Q: What does DFT (LDA) give for rhombohedral InGaZnO4 (IGZO) (R3m, rhombohedral)?
A: The conventional cell volume (hexagonal axes, Z = 3) is 237.2 Å³.

Q: What does mBEEF give for tetragonal Cs2Ca2AsSb (P4mm, tetragonal)?
A: The volume of the conventional unit cell (6 atoms) is 248.6 Å³.